Q: What does DFT (PBEsol) give for ScInCaSe$_3$ (Cmcm, no. 63)?
A: The unit cell volume is 625.8 Å³, the number of atoms in the cell is 24 and the volume per atom is 26.08 Å³.

Q: What does PET-MAD-S 1.6 (machine-learned potential) give for HfSb2 (P4/nmm)?
A: The unit cell volume (Z = 2) is 145.1 Å³.

Q: What does DFT (PBEsol) give for rhombohedral Sb (R-3m)?
A: The unit cell volume (hexagonal axes, 6 atoms) is 179.4 Å³.

Q: What does HSE06 hybrid DFT give for FrCsRhF5 (Pmmm)?
A: The unit cell volume (8 atoms) is 185.1 Å³ and the volume per atom is 23.14 Å³.

Q: What does r2SCAN meta-GGA give for Ca$_2$PbO$_4$ (Pbam, no. 55)?
A: The unit cell volume (Z = 2) is 194.7 Å³.

Task: estimate the r2SCAN+rVV10 result for Cs$_2$TlCrF$_6$ (Fm$\bar{3}$m, no. 225).
Answer: unit cell volume (Z = 4) 751.7 Å³

Q: What does r2SCAN+rVV10 give for BiSb$_3$ (Pmm2, no. 25)?
A: The unit cell volume (4 atoms) is 127.6 Å³.

Task: estimate the PET-OMAD-S (machine-learned potential) result for pyrite-type SiO$_2$.
Answer: unit cell volume (Z = 4) 88.41 Å³